DFT results

AlSe (P6_3/mmc) by derived from AMSET without the carriers' screening of phonons (r2SCAN's bands fitted to HSE06's, with spin-orbit coupling), and from the phonons' Boltzmann equation (r2SCAN+rVV10) → peak p-type ZT at 300 K with the calculated lattice thermal conductivity 0.0072